Calculated properties

[r2SCAN meta-GGA] B20 iron monosilicide: cell volume V (Z = 4) = 87.68 Å³